SrCuBi [P6<sub>3</sub>/mmc, #194]
functional: r2SCAN meta-GGA
ρ<sub>calc</sub>: 7.20 g/cm^3
energy relative to competing phases: 36 meV atom⁻¹
E<sub>coh</sub>: 3.30 eV per atom
D(E<sub>F</sub>): 0.01 per eV per atom